compound & space group & method & ε″ (interband, 0.5 eV) & ε″ (interband, 0.75 eV) & ε″ (interband, 1 eV) & ε″ (interband, 1.25 eV) & ε″ (interband, 1.5 eV) & ε″ (interband, 2 eV) \\
\hline
AuBa$_5$Zn$_4$ & P4/mmm, No. 123 & DFT (r2SCAN) & 40 & 23 & 21 & 16 & 11 & 11 \\